Calculated properties

Task: estimate the TM result for a neutral Pd-on-Ag antisite in NbPd9Ag2 (P4/mmm) (24-atom cell).
Answer: electronic density of states near the Fermi level (within about 0.4 eV) 0.896 states/eV per atom

Task: estimate the LDA result for Ru3As2 (P-3m1).
Answer: electronic density of states near the Fermi level (within about 0.4 eV) 0.709 states/eV per atom